Computed values

Within HSE06 hybrid DFT, MgCrP2O7 (C2) is found to have an electronic permittivity of 2.81, a refractive index of 1.68, a birefringence of 0.015, a reflectance below the gap of 0.064 and an electronic polarisability of 10.9 Å³ per formula unit. Within r²SCAN+U, cryolite-type Na3CrF6 is found to have a Curie temperature of 0.56 K, a mean field temperature of 0.71 K, a Curie Weiss temperature of 0.71 K, a magnon bandwidth of 0.16 meV, a spin wave stiffness of 0.64 meV Å² and an exchange stiffness of 0.01 pJ/m. Within HSE06 hybrid DFT, CuSb2Xe4F20 (I-4) is found to have a sizes of the largest moments within atomic spheres (Cu) of 0.83 μB. MoN (11-20)/MgTiO3 (01-12) was studied in r²SCAN+rVV10, where its shortest distance across equals 1.93 Å and its interface dipole equals 0.94 eV. The Zr-vacancy pair (Zr_Si–V_O) in alpha-quartz SiO2 (P3221) was studied in PBE0 (remark: Zr_Si–v_O(+2) may not be converged), where its transition level above valence band (+2/0) equals 3.69 eV. Within r²SCAN+rVV10, Rb2K2OCl2 (I4/mmm) is found to have a hole mass (in the ab plane) of 1.2 m_e. K2PbZn2S4 (C2/m) was studied in HSE06 hybrid DFT, where its computed band gap equals 2.3 eV. Within r²SCAN+rVV10, NdPt2 (110)/LaPt2 (110) is found to have a work of separation of 3.48 J/m², a shortest distance across of 2.72 Å and a contact potential of 0.224 eV. Within r2SCAN meta-GGA, Y2Fe2Ga2C (C2/m) is found to have a states at the Fermi level of 0.56 per eV per atom. Within r²SCAN+rVV10, Ni(111) on HfO2(100) (polar orthorhombic hafnia structure) (remark: this method failed a lab check: a work of adhesion's change between two substrates) is found to have a work of separation of 1.42 J/m², a work of adhesion (at most twice the metal's surface energy) of 1.42 J/m² and a contact angle of 115 degrees. Co5TeO7 (P21) was studied in r²SCAN+U+rVV10, where its net magnetic moment equals 0.0 μB per atom. Within r2SCAN meta-GGA, Sc3Ni4Si4 (Immm) is found to have a magnetisation of 0.031 T and a spin polarisation at Fermi level of 6 %. Within r2SCAN meta-GGA, LiTiO2 (Fd-3m) is found to have a width of the clear window above the lowest plasmon of 2.21 eV, a chroma C* of 66, a lightness L* of 47, a redness a* of 54, a yellowness b* of 38 and a least plasma energy over polarisations of 1.18 eV. YF3 (P63/m) (300 K) was studied in r2SCAN meta-GGA, where its frequency below which heat is carried in 100 nm grains (50%) equals 94 cm-1 and its frequency below which heat is carried in 100 nm grains (90%) equals 239 cm-1. Within r2SCAN meta-GGA, AgTaS3 (Cmcm) is found to have a formation energy of -0.8 eV per atom. Zn4TeSe3 (R3m) was studied in r²SCAN + spin-orbit coupling, where its valence spin splitting equals 0.00 meV, its conduction spin splitting equals 0.00 meV and its conduction spin splitting coefficient α equals 0.08 eV Å. Within HSE06+D3(BJ), ScAuTe3 (Cmc21) is found to have a computed band gap of 0.0 eV. Within r²SCAN with HSE06 band edges, a vacancy on the Cu sublattice in AgCuGeSe3 (Cc) is found to have a transition level above valence band (0/-1) of 0.16 eV and a transition level below conduction band (0/-1) of 0.29 eV. Within r2SCAN meta-GGA, HoCoGa (Pnma) is found to have a nearest neighbours (Co–Ga) of 2.45 Å and a nearest neighbours (Ho–Co) of 2.83 Å. Within r2SCAN meta-GGA, Rb3AcNp2O9 (P-3m1) is found to have a net magnetic moment of 0.0 μB per atom. Na3TeF (Pm-3m) was studied in DFT (PBEsol), where its lowest optical phonon at the zone centre (negative if imaginary) equals 108.6 cm⁻¹, its mean electronic relative permittivity equals 4.190, its long-wavelength refractive index (mean over directions) equals 2.047 and its birefringence (extraordinary less ordinary index) equals 0.000. Within r2SCAN meta-GGA, LaRh2As2 (C2/m) is found to have a formation energy of -1.0 eV per atom. C12H4F4Br2O2 (P-1) was studied in DFT-LDA (remark: doubtful: the cell isn't fully relaxed), where its volume equals 12 Å³ per atom. Mg2HfIn (P4/mmm) was studied in r2SCAN meta-GGA, where its density of states within about 0.2 eV of the Fermi level equals 0.406 states/eV per atom and its mean Fermi velocity equals 5.566 10⁵ m/s.